{"compound": "NaPH2", "space_group": "Cmcm", "method": "r2SCAN", "density [g/cm³]": 1.28, "cohesive energy [eV/atom]": 2.51}
{"compound": "Cs2 F4 Hg1", "space_group": "I4/mmm, no. 139", "method": "HSE06", "computed band gap [eV]": 3.75}